Computed values

According to DFT (PBEsol), LiRuSiTa (space group F$\bar{4}$3m, cubic) has a unit-cell volume of 214.6 Å³, a number of formula units Z of 4 and a volume per atom of 13.41 Å³. According to r2SCAN meta-GGA, FeNiPt$_{2}$ (space group Pmmm, orthorhombic) has a unit-cell volume (4 atoms) of 54.13 Å³. At the r2SCAN meta-GGA level, O$_{2}$Sn (space group P4$_{2}$/nmc, tetragonal) shows a unit-cell volume (Z = 2) of 67.73 Å³ and a volume per atom of 11.29 Å³. At the DFT (PBE) level, O$_{8}$Si$_{3}$W (space group C2, monoclinic) (remark: doubtful: a missing or small moment may come from starting with too little spin, or none) shows a unit-cell volume (Z = 2) of 371.7 Å³. According to r2SCAN meta-GGA, W10O29 (space group P2/m) has a unit-cell volume of 1080 Å³ and a number of formula units Z of 2. According to MACE-MPA-0 (machine-learned potential), Al$_{2}$YZn$_{2}$ (space group Fmmm, orthorhombic) has a unit-cell volume (Z = 4) of 372.5 Å³. According to DFT (PBEsol), Ir$_{3}$Ta (space group P6$_{3}$/mmc, hexagonal) has a unit-cell volume of 117.3 Å³ and a number of formula units Z of 2. According to PET-OMat-S+D3(BJ) (machine-learned potential), Cl$_{2}$H$_{8}$N$_{4}$Zn (space group C2/m, monoclinic) has a unit-cell volume of 281.6 Å³, a number of atoms in the cell of 30 and a volume per atom of 9.385 Å³. According to r2SCAN meta-GGA, Ag$_{4}$Zn$_{3}$ (space group I4/mmm, tetragonal) has a unit-cell volume (Z = 2) of 221.9 Å³ and a volume per atom of 15.85 Å³. At the DFT-LDA level, Ti$_{3}$Zn (space group Pm$\bar{3}$m, cubic) shows a unit-cell volume of 60.12 Å³ and a number of formula units Z of 1. According to rev-vdW-DF2, Bi$_{2}$Se$_{5}$ (space group C2/m, monoclinic) has a unit-cell volume of 416.6 Å³, a number of formula units Z of 2 and a volume per atom of 29.76 Å³. At the r2SCAN meta-GGA level, HfN$_{4}$NbZr$_{2}$ (space group Pmm2, orthorhombic) shows a unit-cell volume of 92.59 Å³, a number of atoms in the cell of 8 and a volume per atom of 11.57 Å³. At the HSE06 hybrid DFT level, AuBa$_{2}$P (space group Fm$\bar{3}$m, cubic) shows a unit-cell volume of 490.2 Å³ and a number of formula units Z of 4. According to r2SCAN+rVV10, orthorhombic F$_{3}$Lu has a unit-cell volume of 180.3 Å³, a number of formula units Z of 4 and a volume per atom of 11.27 Å³. According to r2SCAN meta-GGA, B2 AuY has a unit-cell volume of 46.16 Å³, a number of formula units Z of 1 and a volume per atom of 23.08 Å³. At the r2SCAN+rVV10 level, LaAc2P3 (space group Immm) shows a unit-cell volume of 359.6 Å³ and a number of atoms in the cell of 12. At the DFT (PBE) level, Ge3Sn2Si3 (space group Cm) shows a unit-cell volume of 408.0 Å³ and a number of formula units Z of 2. According to DFT (PBEsol), In5P2AsSb2 (space group Cm) has a unit-cell volume (20 atoms) of 587.2 Å³. At the HSE06+D3 level, ClPSe (space group P3m1, trigonal) shows a unit-cell volume (3 atoms) of 66.43 Å³. According to PBE+D3(BJ), NbS$_{4}$Sn (space group C2/m, monoclinic) has a unit-cell volume of 252.0 Å³, a number of formula units Z of 2 and a volume per atom of 21.00 Å³. At the r2SCAN+D4 level, Sb$_{2}$Te$_{3}$ (space group R$\bar{3}$m, rhombohedral) shows a unit-cell volume (hexagonal axes, Z = 3) of 495.1 Å³ and a volume per atom of 33.01 Å³. At the N12 level, AuLaSb (space group P6$_{3}$mc, hexagonal) (remark: doubtful: it relaxed to a cell whose proportions differ from the given one's by over 8%) shows a unit-cell volume (Z = 2) of 152.5 Å³. According to r2SCAN+U, F$_{6}$MnRbSc (space group P312, trigonal) has a unit-cell volume (9 atoms) of 161.5 Å³ and a volume per atom of 17.94 Å³. At the SevenNet-0 (machine-learned potential) level, Ir2PtNiGe4 (space group Pm) shows a unit-cell volume (Z = 1) of 125.4 Å³. According to DFT (PBEsol), Co$_{2}$N (space group P$\bar{3}$1m, trigonal) has a unit-cell volume (Z = 3) of 78.58 Å³. At the r2SCAN meta-GGA level, Sc$_{2}$SiTi (space group Pbcm, orthorhombic) shows a unit-cell volume of 1282 Å³ and a number of atoms in the cell of 64. According to r2SCAN+rVV10, CsTe$_{3}$ZnZr (space group P2$_{1}$/m, monoclinic) has a unit-cell volume of 413.4 Å³, a number of formula units Z of 2 and a volume per atom of 34.45 Å³. At the MACE-MPA-0 (machine-learned potential) level, Ni$_{3}$PtSc$_{4}$ (space group R$\bar{3}$m, rhombohedral) shows a unit-cell volume (hexagonal axes) of 395.6 Å³ and a number of atoms in the cell of 24. According to HSE06 hybrid DFT, CoCr$_{6}$Nb$_{2}$NiV$_{2}$ (space group P2/m, monoclinic) has a unit-cell volume of 150.2 Å³, a number of formula units Z of 1 and a volume per atom of 12.52 Å³. According to DFT (PBE), CrGa$_{4}$ (space group C2/m, monoclinic) has a unit-cell volume of 161.3 Å³, a number of atoms in the cell of 10 and a volume per atom of 16.13 Å³. At the r2SCAN meta-GGA level, Ca$_{3}$S$_{4}$Sr (space group Cmmm, orthorhombic) shows a unit-cell volume of 389.2 Å³, a number of formula units Z of 2 and a volume per atom of 24.33 Å³. According to r2SCAN meta-GGA, AgIrPr$_{2}$ (space group P2$_{1}$/m, monoclinic) has a unit-cell volume (Z = 2) of 207.8 Å³.